DFT results

## SrTa2O6 (C2/m)
DFT-r2SCAN results
vibrational entropy at 50 K: 16.2 J/(mol K)
vibrational entropy at 100 K: 54.9 J/(mol K)
vibrational entropy at 200 K: 130.5 J/(mol K)
vibrational entropy at 298 K: 192.6 J/(mol K)
vibrational entropy at 600 K: 325.8 J/(mol K)
vibrational entropy at 1000 K: 434.7 J/(mol K)

## RuThSb₂ (#129)
DFT-r2SCAN results
energy above the convex hull: 10 meV per atom
E_coh per atom: 5.06 eV atom⁻¹
DOS at the Fermi level: 0.44 per eV per atom
γ_band: 4.20 mJ/(mol K²)
volumetric mass density: 9.89 g cm⁻³
ΔHf (incl. SOC): -0.726 eV atom⁻¹

## Al₂AuTi (#123)
DFT-r2SCAN results
energy above the convex hull: 0.0 meV per atom
E_coh per atom: 4.36 eV atom⁻¹
DOS at the Fermi level: 0.44 per eV per atom
γ_band: 4.12 mJ/(mol K²)
volumetric mass density: 7.89 g cm⁻³
ΔHf (incl. SOC): -0.561 eV atom⁻¹

## Rh₂TiZr₃ (#99)
DFT-r2SCAN results
energy above the convex hull: 51 meV per atom
E_coh per atom: 6.02 eV atom⁻¹
DOS at the Fermi level: 0.69 per eV per atom
γ_band: 9.72 mJ/(mol K²)
volumetric mass density: 7.99 g cm⁻³

## Ag₂Ti (#129)
DFT-r2SCAN results
energy above the convex hull: 11 meV per atom
E_coh per atom: 3.50 eV atom⁻¹
DOS at the Fermi level: 0.53 per eV per atom
γ_band: 3.75 mJ/(mol K²)
volumetric mass density: 8.48 g cm⁻³

## Bi₂Ba₂O₂S₃ (#12)
r2SCAN+rVV10 results
Cv (T = 50 K): 79.2 J/(mol K)
Cv (T = 100 K): 140.4 J/(mol K)
Cv (T = 200 K): 189.0 J/(mol K)
Cv (T = 298 K): 206.1 J/(mol K)
Cv (T = 600 K): 219.6 J/(mol K)
Cv (T = 1000 K): 222.3 J/(mol K)

## Zn₄Rh₄La₃ (#71)
DFT-r2SCAN results
energy above the convex hull: 61 meV per atom
E_coh per atom: 4.22 eV atom⁻¹
DOS at the Fermi level: 0.46 per eV per atom
γ_band: 12.0 mJ/(mol K²)
volumetric mass density: 8.43 g cm⁻³

## Mn2HfTaO8 (Cmmm)
r2SCAN+U results
energy above the convex hull: 71 meV per atom
DOS at the Fermi level: 0.15 per eV per atom
γ_band: 4.2 mJ/(mol K²)
volumetric mass density: 7.49 g cm⁻³
ΔHf (incl. SOC): -2.719 eV atom⁻¹

## VMoCr₂N₄ (#187), -2.25% biaxial (0001) strain at constant perpendicular cell length
PBEsol+DMFT results
Sommerfeld coefficient γ: 12.472 mJ/(mol K²)

## Rh₂MoW (#123)
PBEsol+DMFT results
Sommerfeld coefficient γ: 4.952 mJ/(mol K²)

## SrAu2Ga2 (P4/nmm)
DFT-r2SCAN results
Cv (T = 50 K): 64.5 J/(mol K)
Cv (T = 100 K): 101.0 J/(mol K)
Cv (T = 200 K): 118.0 J/(mol K)
Cv (T = 298 K): 121.5 J/(mol K)
Cv (T = 600 K): 124.0 J/(mol K)
Cv (T = 1000 K): 124.5 J/(mol K)

## SrCaMg2In2 (P-3m1)
DFT-r2SCAN results
energy above the convex hull: 17 meV per atom
E_coh per atom: 2.42 eV atom⁻¹
DOS at the Fermi level: 0.42 per eV per atom
γ_band: 6.00 mJ/(mol K²)
volumetric mass density: 3.86 g cm⁻³

## InPdCoZr (#216)
DFT-r2SCAN results
energy above the convex hull: 5 meV per atom
E_coh per atom: 4.75 eV atom⁻¹
DOS at the Fermi level: 0.34 per eV per atom
γ_band: 3.24 mJ/(mol K²)
volumetric mass density: 9.10 g cm⁻³

## CaAu4Sn12 (Im-3)
DFT-r2SCAN results
energy above the convex hull: 41 meV per atom
E_coh per atom: 3.38 eV atom⁻¹
DOS at the Fermi level: 0.38 per eV per atom
γ_band: 15.0 mJ/(mol K²)
volumetric mass density: 8.39 g cm⁻³
ΔHf (incl. SOC): -0.166 eV atom⁻¹

## Os₂Nd₃O₁₀ (#12)
DFT-r2SCAN results
energy above the convex hull: 0.0 meV per atom
DOS at the Fermi level: 0.21 per eV per atom
γ_band: 7.5 mJ/(mol K²)
volumetric mass density: 8.48 g cm⁻³
net magnetic moment excluding 4f moments: 0.00 μB per formula unit
ΔHf (incl. SOC): -2.469 eV atom⁻¹

## SnRu₆La₁₂ (#204)
DFT-r2SCAN results
energy above the convex hull: 86 meV per atom
E_coh per atom: 4.95 eV atom⁻¹
DOS at the Fermi level: 0.96 per eV per atom
γ_band: 43.1 mJ/(mol K²)
volumetric mass density: 7.26 g cm⁻³
ΔHf (incl. SOC): -0.305 eV atom⁻¹

## CuZrGeAs (#129)
DFT-r2SCAN results
vibrational entropy at 50 K: 9.6 J/(mol K)
vibrational entropy at 100 K: 40.0 J/(mol K)
vibrational entropy at 200 K: 93.6 J/(mol K)
vibrational entropy at 298 K: 130.4 J/(mol K)
vibrational entropy at 600 K: 198.0 J/(mol K)
vibrational entropy at 1000 K: 248.4 J/(mol K)

## orthorhombic AgCsCl₂
r2SCAN+rVV10 results
Cv (T = 50 K): 56.0 J/(mol K)
Cv (T = 100 K): 81.2 J/(mol K)
Cv (T = 200 K): 94.4 J/(mol K)
Cv (T = 298 K): 97.2 J/(mol K)
Cv (T = 600 K): 99.2 J/(mol K)
Cv (T = 1000 K): 99.6 J/(mol K)

## Y₃AsSe₂ (#71)
DFT-r2SCAN results
energy above the convex hull: 0.0 meV per atom
E_coh per atom: 5.38 eV atom⁻¹
DOS at the Fermi level: 0.39 per eV per atom
γ_band: 5.58 mJ/(mol K²)
volumetric mass density: 5.71 g cm⁻³

## ZnFeSc (#74)
DFT-r2SCAN results
energy above the convex hull: 91 meV per atom
E_coh per atom: 3.58 eV atom⁻¹
DOS at the Fermi level: 0.64 per eV per atom
γ_band: 4.50 mJ/(mol K²)
volumetric mass density: 5.86 g cm⁻³

## Ba8Bi5Sb (I-4)
r2SCAN+rVV10 results
energy above the convex hull: 23 meV per atom
E_coh per atom: 3.57 eV atom⁻¹
DOS at the Fermi level: 1.05 per eV per atom
γ_band: 34.6 mJ/(mol K²)
volumetric mass density: 6.38 g cm⁻³
ΔHf (incl. SOC): -1.212 eV atom⁻¹

## PdNi₁₅Ti₄ (#123)
DFT-r2SCAN results
energy above the convex hull: 44 meV per atom
E_coh per atom: 4.97 eV atom⁻¹
DOS at the Fermi level: 0.54 per eV per atom
γ_band: 25.6 mJ/(mol K²)
volumetric mass density: 8.54 g cm⁻³

## La5Y (Cmmm)
DFT-r2SCAN results
energy above the convex hull: 6 meV per atom
E_coh per atom: 3.96 eV atom⁻¹
DOS at the Fermi level: 1.29 per eV per atom
γ_band: 18.24 mJ/(mol K²)
volumetric mass density: 5.82 g cm⁻³

## MoCo (P4/mmm)
PBEsol+DMFT results
Sommerfeld coefficient γ: 3.460 mJ/(mol K²)